crystal & space group & functional & result \\
\hline
half-Heusler BiPdPr & - & r2SCAN+rVV10 & volume of the unit cell (Z = 4) 317.9 Å³ \\
NiSi₂Ti₂ & P4/mbm & r2SCAN+rVV10 & cell volume (10 atoms) 136.5 Å³ \\